First-principles data

crystal; symmetry; functional; volume of the conventional unit cell [Å³]; number of atoms in the cell
CaSnAs; P4/nmm; DFT-PBEsol; 157.9; 6